{"formula": "CaZr2Mo", "sg": "P4/mmm, No. 123", "xc": "PBEsol", "unit cell volume (4 atoms) [Å³]": 96.39, "volume per atom [Å³]": 24.10}
{"formula": "NaCl-type yttrium antimonide", "xc": "PET-OMat-S (machine-learned potential)", "unit cell volume [Å³]": 239.2, "number of formula units Z": 4}
{"formula": "SrZnGe2O6", "sg": "C2/m, No. 12", "xc": "HSE06", "unit cell volume (20 atoms) [Å³]": 259.4}
{"formula": "Li2RaTiSe4", "sg": "I-42m", "xc": "HSE06", "unit cell volume (16 atoms) [Å³]": 432.9}
{"formula": "LaScNb2O8", "sg": "C2, No. 5", "xc": "SevenNet-l3i5 (machine-learned potential)", "unit cell volume [Å³]": 308.2, "number of formula units Z": 2}
{"formula": "Cs3HgF6", "sg": "P21/c, No. 14", "xc": "r2SCAN", "unit cell volume (20 atoms) [Å³]": 469.6, "volume per atom [Å³]": 23.48}
{"formula": "LuCuZnAs2", "sg": "P3m1", "xc": "PBEsol", "unit cell volume [Å³]": 92.24, "number of atoms in the cell": 5}
{"formula": "CaNi4Si6", "sg": "I-42m, No. 121", "xc": "r2SCAN", "unit cell volume (22 atoms) [Å³]": 308.7}
{"formula": "Co2ZrGe2", "sg": "Fmmm, No. 69", "xc": "PBEsol", "unit cell volume (20 atoms) [Å³]": 283.4, "volume per atom [Å³]": 14.17}
{"formula": "AgFeF5", "sg": "C2/m, No. 12", "xc": "r2SCAN+U", "unit cell volume (28 atoms) [Å³]": 401.0}
{"formula": "ScGa2AlN4", "sg": "Pmm2, No. 25", "xc": "r2SCAN", "unit cell volume [Å³]": 95.15, "number of atoms in the cell": 8}
{"formula": "Al2Te3 (aluminum telluride)", "sg": "Cc, No. 9", "xc": "r2SCAN", "unit cell volume [Å³]": 650.6, "number of atoms in the cell": 20}
{"formula": "TiCu4ZnAl2", "sg": "P4/mmm", "xc": "PBEsol", "unit cell volume (8 atoms) [Å³]": 104.1}
{"formula": "Cd2Hg2SeTe3", "sg": "P3m1", "xc": "SCAN0", "unit cell volume [Å³]": 262.4, "number of formula units Z": 1}
{"formula": "Ga4P2AsSb", "sg": "P3m1, No. 156", "xc": "PBEsol", "unit cell volume (8 atoms) [Å³]": 181.7}
{"formula": "Ag5Cu2Au", "sg": "Pmm2", "xc": "PBEsol", "unit cell volume (8 atoms) [Å³]": 122.9}